First-principles data

Compound; Symmetry; Case; Method; Calculated E_gap [eV]
ordered W0.5Mo0.5Te2; P-6m2; at 1 gigapascals; GW (G₀W₀@PBEsol); 0.92